r2SCAN+rVV10 gives La3AsTe3 in P213 a cell volume V of 863.0 Å³ and a number of atoms in the cell of 28.
r2SCAN meta-GGA predicts that Sc$_2$TiSiO$_7$ in Cm has a cell volume V (22 atoms) of 269.8 Å³.
BEEF-vdW gives MgCoAu$_2$B in P4/mmm a cell volume V (Z = 1) of 75.61 Å³.
r2SCAN meta-GGA gives SrCdGe$_2$O$_6$ in C2/m a cell volume V of 277.2 Å³ and a number of formula units Z of 2.
DFT (PBE) gives Pd$_2$B in I4/mcm a cell volume V of 143.6 Å³ and a number of formula units Z of 4.
r2SCAN meta-GGA gives ScIrPdSn in F-43m a cell volume V of 273.0 Å³, a number of atoms in the cell of 16 and a volume per atom of 17.06 Å³.
DFT-LDA gives TiZrAg in I4mm a cell volume V (Z = 2) of 108.0 Å³.
MACE-MPA-0 (machine-learned potential) gives In2O3 in Fdd2 a cell volume V of 508.6 Å³, a number of formula units Z of 8 and a volume per atom of 12.72 Å³.